{"compound": "monoclinic ordered Hg0.4Mg0.6S0.2Te0.4Se0.4", "space_group": "Pm, monoclinic", "method": "PBEsol", "unit cell volume [Å³]": 581.2, "number of atoms in the cell": 20}
{"compound": "tetragonal zirconium oxysulfide", "method": "r²SCAN", "volume of the unit cell [Å³]": 82.68, "number of formula units Z": 2}
{"compound": "tetragonal BaMg2AuIn", "space_group": "I4mm, tetragonal", "method": "r²SCAN", "volume of the conventional unit cell (Z = 2) [Å³]": 276.1, "volume per atom [Å³]": 27.61}
{"compound": "bcc titanium", "method": "EAM (force field)", "conventional cell volume (2 atoms) [Å³]": 35.67}
{"compound": "orthorhombic ordered Sr0.5Ca0.5Er3Ir7Si7", "space_group": "Pmm2, orthorhombic", "method": "r²SCAN", "unit cell volume (36 atoms) [Å³]": 607.3}
{"compound": "Th3O2S3", "space_group": "I4/mmm", "method": "r2SCAN+rVV10", "conventional cell volume [Å³]": 329.1, "number of atoms in the cell": 16}
{"compound": "VB2PO8", "space_group": "P-4", "method": "r²SCAN", "unit cell volume (Z = 1) [Å³]": 141.2}
{"compound": "Ca2CuWO6", "space_group": "C2/m", "method": "SevenNet-l3i5 (machine-learned potential)", "volume of the conventional unit cell (Z = 2) [Å³]": 251.9, "volume per atom [Å³]": 12.60}
{"compound": "triclinic FeRuF6", "space_group": "P-1, triclinic", "method": "PBE+U", "unit cell volume (Z = 1) [Å³]": 113.0}
{"compound": "tetragonal SrCaCoMoO6", "space_group": "I-4, tetragonal", "method": "SevenNet-0 (machine-learned potential)", "cell volume (20 atoms) [Å³]": 248.6, "volume per atom [Å³]": 12.43}
{"compound": "SrZn2GeSi", "space_group": "Fmm2", "method": "r2SCAN+SOC", "unit cell volume [Å³]": 391.6, "number of formula units Z": 4}
{"compound": "monoclinic zinc arsenate", "space_group": "C2/c, monoclinic", "method": "r²SCAN", "unit cell volume [Å³]": 696.3, "number of atoms in the cell": 52}
{"compound": "tetragonal Y2BiO2", "space_group": "I4/mmm, tetragonal", "method": "r²SCAN", "cell volume V [Å³]": 201.9, "number of formula units Z": 2}
{"compound": "tetragonal ordered PbHf0.5Ti0.5O3", "space_group": "P4/mmm, tetragonal", "method": "PBE", "unit cell volume (10 atoms) [Å³]": 133.8, "volume per atom [Å³]": 13.38}
{"compound": "rhombohedral ordered Cd0.8Hg0.2Se", "space_group": "R3m, rhombohedral", "method": "PBEsol", "volume of the conventional unit cell (hexagonal axes) [Å³]": 848.1, "number of atoms in the cell": 30}
{"compound": "Tl6WO12", "space_group": "R-3", "method": "PBEsol", "unit cell volume (hexagonal axes) [Å³]": 774.8, "number of atoms in the cell": 57}
{"compound": "rhombohedral Ga7NAs6", "space_group": "R3, rhombohedral", "method": "r²SCAN", "cell volume V (hexagonal axes, Z = 3) [Å³]": 867.6, "volume per atom [Å³]": 20.66}
{"compound": "tetragonal ordered CdS0.4Se0.4Te0.2", "space_group": "I-4m2, tetragonal", "method": "PET-OMAD-S+D3(BJ) (machine-learned potential)", "unit-cell volume (20 atoms) [Å³]": 539.0}
{"compound": "Mo6NiSe8", "space_group": "R-3", "method": "SevenNet-l3i5 (machine-learned potential)", "unit cell volume (hexagonal axes, 45 atoms) [Å³]": 906.3}
{"compound": "triclinic C24H46Cl2P2Pd", "space_group": "P-1, triclinic", "method": "r2SCAN+rVV10", "cell volume [Å³]": 622.5, "number of formula units Z": 1, "volume per atom [Å³]": 8.300}
{"compound": "hexagonal CaNi2Ga", "space_group": "P6_3/mmc, hexagonal", "method": "PBEsol", "cell volume V [Å³]": 139.1, "number of formula units Z": 2}
{"compound": "Sr2LaNiO5", "space_group": "Cmc21", "method": "PBE+U", "unit cell volume (36 atoms) [Å³]": 603.4}
{"compound": "Be3Ga", "space_group": "P-6m2", "method": "MACE-MPA-0 (machine-learned potential)", "remark": "doubtful: it relaxed to a cell whose proportions differ from the given one's by over 8%", "unit cell volume (4 atoms) [Å³]": 41.28}
{"compound": "monoclinic LiCaNiF6", "space_group": "C2/c, monoclinic", "method": "r²SCAN", "unit-cell volume (36 atoms) [Å³]": 427.7}
{"compound": "orthorhombic LaIrAg", "space_group": "Imma, orthorhombic", "method": "r²SCAN", "unit cell volume (12 atoms) [Å³]": 245.2, "volume per atom [Å³]": 20.44}
{"compound": "triclinic LiHgAl3Si3O12", "space_group": "P-1, triclinic", "method": "r²SCAN", "cell volume V [Å³]": 520.0, "number of atoms in the cell": 40}
{"compound": "monoclinic Pd6Ni2AuSn3", "space_group": "C2/m, monoclinic", "method": "MACE-MPA-0 (machine-learned potential)", "volume of the unit cell [Å³]": 387.1, "number of atoms in the cell": 24}
{"compound": "In3B2As2Sb3", "space_group": "Cm", "method": "r²SCAN", "cell volume (Z = 2) [Å³]": 501.4}
{"compound": "orthorhombic Eu2Co3RuSi4", "space_group": "C222, orthorhombic", "method": "r²SCAN", "volume of the unit cell [Å³]": 316.5, "number of formula units Z": 2}
{"compound": "La2ZnSnO6", "space_group": "P21/c", "method": "HSE06", "volume of the conventional unit cell (Z = 2) [Å³]": 262.2}
{"compound": "hexagonal ZrCuAl", "space_group": "P6_3/mmc, hexagonal", "method": "r²SCAN", "unit cell volume [Å³]": 100.9, "number of formula units Z": 2}
{"compound": "monoclinic AgInZrTe4", "space_group": "Cm, monoclinic", "method": "r2SCAN+rVV10", "unit cell volume (Z = 2) [Å³]": 430.8}